DFT results

[r²SCAN] MgZn₂Se₃ [Cc]: magnetic moment = 0.00 μB/formula unit
[rVV10] ScFeBC [P4mm] (remark: another spin order may be lower): net moment = 1.47 μB/formula unit
[r²SCAN] La₂NiTiO₆ [P-1]: net moment = 0.00 μB/formula unit
[r²SCAN] PtAu₃ [R-3m]: total magnetic moment per formula unit = 0.00 μB
[HSE] rubidium manganese trichloride [P4/mbm] (remark: not the ground state): magnetic moment = 5.0 μB per formula unit
[r2SCAN+D4] (C₁₆H₁₇ONSe)(C₁₆H₁₇O₂N) [P1]: magnetic moment = 0.00 μB/formula unit
[r²SCAN] CaCrNiP₂ [I-4m2]: total magnetic moment = 1.97 μB per formula unit
[r²SCAN] SnBi [P-3m1]: total spin moment per formula unit = 0.00 μB
[r2SCAN+U] K₂CuP₄O₁₂ [Cc]: total magnetic moment = 1.00 μB/formula unit
[r²SCAN] orthorhombic Cu2GeSe3 [Imm2]: net magnetic moment = 0.00 μB/formula unit
[r²SCAN] CsOs₁₂Si₁₀Sb₂ [P4/mmm]: net moment per formula unit = 0.00 μB
[r2SCAN+rVV10] Al₂Si₈C₉O [P3m1]: magnetic moment = 0.00 μB/formula unit
[r2SCAN0] Cs₂LiAl₃F₁₂ [R-3m]: magnetic moment per formula unit = 0.00 μB
[r²SCAN] Mg₇Mn [Im-3m]: magnetic moment per formula unit = 3.87 μB
[r2SCAN+rVV10] RhPb₂ [I4/mmm]: magnetic moment = 0.38 μB per formula unit
[GGA-PBEsol] WVO₄ [Immm]: total magnetic moment per formula unit = 0.02 μB
[r²SCAN] LiF·2H₂O [Pna2₁]: total spin moment per formula unit = 0.00 μB
[r²SCAN] LiAg₃Ta₄O₁₂ [R3c]: total magnetic moment per formula unit = 0.00 μ_B
[r2SCAN+rVV10] BaCdPb [P6₃/mmc]: net moment = 0.00 μB/formula unit
[r²SCAN] W₃MnB₃ [Cmcm]: net magnetic moment = 1.86 μB per formula unit
[r2SCAN+rVV10] tricopper arsenide [P6₃cm]: magnetic moment = 0.00 μB per formula unit
[r²SCAN] ThMgAl [Imma]: net moment = 0.00 μB/formula unit
[r²SCAN] SrNb5Se8 [C2/m] (remark: the magnetic order is undecided): magnetic moment per formula unit = 0.00 μB
[HISS] ilmenite NiTiO3 [R-3] (remark: not the ground state): total magnetic moment per formula unit = 2.0 μ_B